Calculated properties

Crystal  Symmetry  Theory  Mean electron effective mass [m_e]
C7H2F4N2O  P21/c  r2SCAN+rVV10  0.73
Rb2Ni3S4  Fmmm  r2SCAN  1.30
Tl2PbUBr8  P-1  r2SCAN+U  50.00
SrCa3N2I2  P3m1  r2SCAN  0.80